According to r2SCAN, Y2Rh12P7 [P-3, #147] has a real part of the dielectric function at 633 nm of 6.1 and an imaginary dielectric function ε_2(633 nm) of 21. At the r2SCAN level, YRuGa3 [Pm-3m, #221] shows a real part of the dielectric function at 633 nm of 3.1 and an imaginary dielectric function ε_2(633 nm) of 25. At the r2SCAN level, BaPd2In2 [I4/mmm, #139] shows a real part of the dielectric function at 633 nm of -10 and an imaginary dielectric function ε_2(633 nm) of 9.5. According to r2SCAN, CrNiAl2 [P4/mmm, #123] has a real part of the dielectric function at 633 nm of 7.0 and an imaginary dielectric function ε_2(633 nm) of 22. According to r2SCAN, ZrOsAs [P-62m, #189] has a real part of the dielectric function at 633 nm of 11 and an imaginary dielectric function ε_2(633 nm) of 21. At the r2SCAN level, ScPd3In2 [P-3m1] shows a real part of the dielectric function at 633 nm of -2.6 and an imaginary dielectric function ε_2(633 nm) of 9.4. At the r2SCAN level, Cu3SiS4 [Pmn21] shows a real part of the dielectric function at 633 nm of 4.6 and an imaginary dielectric function ε_2(633 nm) of 0.61. At the r2SCAN level, YCo4Si6 [I-42m] shows a real part of the dielectric function at 633 nm of 17 and an imaginary dielectric function ε_2(633 nm) of 14. At the r2SCAN level, Mg2Zr3Rh3 [P63/mcm, #193] shows a real part of the dielectric function at 633 nm of -0.64 and an imaginary dielectric function ε_2(633 nm) of 23. According to r2SCAN, LaCu6Zn6 [Immm, #71] has a real part of the dielectric function at 633 nm of -13 and an imaginary dielectric function ε_2(633 nm) of 16. At the r2SCAN level, Y2AgZn2 [C2/m, #12] shows a real part of the dielectric function at 633 nm of -9.0 and an imaginary dielectric function ε_2(633 nm) of 12. At the r2SCAN level, HfTa3N6 [P21/m, #11] shows a real part of the dielectric function at 633 nm of 10 and an imaginary dielectric function ε_2(633 nm) of 3.5. At the r2SCAN level, Pd5Au7 [C2/m, #12] shows a real part of the dielectric function at 633 nm of -7.8 and an imaginary dielectric function ε_2(633 nm) of 17. At the r2SCAN level, Ta6PdAu [Pm-3, #200] shows a real part of the dielectric function at 633 nm of -2.3 and an imaginary dielectric function ε_2(633 nm) of 31. At the r2SCAN level, V7Cr [I4/mmm, #139] shows a real part of the dielectric function at 633 nm of 4.8 and an imaginary dielectric function ε_2(633 nm) of 24. At the r2SCAN level, Ba2Ag3ZnGa4 [P-4m2, #115] shows a real part of the dielectric function at 633 nm of -10 and an imaginary dielectric function ε_2(633 nm) of 16.